Q: What does HSE06 fit to orders give for Ni3O4 [Cmmm] (transition: Néel)?
A: The MFA antiferromagnetic ordering temperature T_N by total-energy mapping with the HSE06 hybrid functional is 379 K, the Weiss temperature θ from exchange constants fitted to HSE06 spin-configuration energies is -393 K, the spin-wave bandwidth (HSE06, total-energy mapping) is 103 meV and the magnon speed from a fit to HSE06 energies of magnetic configurations is 37.5 km s⁻¹.

Task: estimate the HSE06 fit to orders result for olivine-type Mn2SiS4 (transition: Néel).
Answer: MFA antiferromagnetic ordering temperature T_N by total-energy mapping with the HSE06 hybrid functional 152 K, Weiss temperature θ from exchange constants fitted to HSE06 spin-configuration energies -232 K, spin-wave bandwidth (HSE06, total-energy mapping) 22 meV and magnon speed from a fit to HSE06 energies of magnetic configurations 4.0 km s⁻¹